Simulation summary

compound	symmetry	case	method	remark	result
monoclinic Ge$_{2}$Sc$_{2}$Tc	C2/m	-	r2SCAN meta-GGA	-	E$_{form}$ -0.7 eV per atom
orthorhombic Al$_{4}$IrLa	Cmcm	-	r2SCAN meta-GGA	-	absorption cross section per unit volume of a small sphere in water from 400 to 700 nm 17 μm²/μm³; absorption cross section per unit volume of a small sphere in water from 700 to 1350 nm 4.5 μm²/μm³
orthorhombic GaGeScY	Amm2	-	r2SCAN meta-GGA	-	V$_{zz}$ at the Ga nucleus -5.52 ×10²¹ V/m²; quadrupole asymmetry parameter for gallium 0.63; unsigned quadrupole coupling constant (QCC) of Ga 22.8 MHz; highest nuclear quadrupole resonance frequency of gallium 12.1 MHz; V$_{zz}$ at the Ge nucleus -4.26 ×10²¹ V/m²; quadrupole asymmetry parameter for germanium 0.89
tetragonal Mn$_{2}$Se$_{4}$Zr	P4$_{1}$22	-	r2SCAN meta-GGA	-	Mn–Se nearest-neighbor distance 2.50 angstrom; Zr–Se nearest-neighbor distance 2.64 angstrom
hexagonal Li$_{2}$Te$_{3}$Ti$_{2}$	P6$_{3}$/mmc	-	r2SCAN meta-GGA	-	E$_{form}$ -0.9 eV per atom
monoclinic Ag$_{3}$In$_{2}$Ni	Pm	-	DFT-LDA	-	calculated bandgap 0.0 eV
orthorhombic MoPtRh	Imm2	-	r2SCAN meta-GGA	-	E$_{form}$ -0.3 eV per atom
monoclinic Al$_{2}$BiGaO$_{6}$	C2/c	-	r2SCAN with spin–orbit coupling	-	valence-band spin splitting Δ$_{v}$ 0.00 meV; valence-band spin-splitting strength α$_{v}$ 0.00 eV Å; spin splitting Δ$_{CB}$ 0.00 meV; CB spin-splitting coefficient α 0.00 eV Å
orthorhombic CrI$_{8}$Li$_{5}$	Cmmm	-	r2SCAN+U+rVV10	-	calculated bandgap 1.4 eV
rhombohedral CaGaLiNi	R3m	cell parameters taken from SrNiLiGa	r2SCAN meta-GGA	doubtful	mean carrier speed at the Fermi energy 4.423 10⁵ m/s
rhombohedral Al$_{4}$C$_{5}$Ti$_{2}$	R$\bar{3}$m	-	HSE06 hybrid DFT	-	calculated bandgap 0.0 eV
SrZnOS	Cmc21	-	r2SCAN meta-GGA	-	V$_{zz}$ at the Sr nucleus 7.16 ×10²¹ V/m²; quadrupole asymmetry parameter for strontium 0.60; unsigned quadrupole coupling constant (QCC) of Sr 52.8 MHz; highest nuclear quadrupole resonance frequency of strontium 8.54 MHz; V$_{zz}$ at the Zn nucleus -5.92 ×10²¹ V/m²; quadrupole asymmetry parameter for zinc 0.37